First-principles data

Task: estimate the hybrid DFT (HSE06) result for the ($\mathrm{P_{C}}$–$\mathrm{O_{i}}$) defect complex in 4H-SiC (remark: shallow levels aren't counted).
Answer: min. stable charge state -1 e

Task: estimate the hybrid DFT (HSE06) result for the ($\mathrm{P_{C}}$–$\mathrm{H_{i}}$) defect complex in C in #227 (remark: shallow levels aren't counted).
Answer: min. stable charge state 0 e